With PBEsol+DMFT, we obtain for MoOI4 in I4/m a Sommerfeld coefficient γ of 4.764 mJ/(mol K²).